{"formula": "CsTlTe2", "sg": "I-4m2", "xc": "r2SCAN+rVV10", "net magnetic moment [μB/formula unit]": 0.00}
{"formula": "Nb2TiVO8", "sg": "C2/m", "xc": "r2SCAN+rVV10", "remark": "another spin order may be lower", "net magnetic moment [μB per formula unit]": 2.76}
{"formula": "BaNb₂O₄", "sg": "Pbcm, No. 57", "xc": "r2SCAN", "total spin moment [μB/formula unit]": 0.00}
{"formula": "MnFePdNi5", "sg": "P4/mmm", "xc": "PBEsol", "remark": "another spin order may be lower", "total spin moment [μB per formula unit]": 9.62}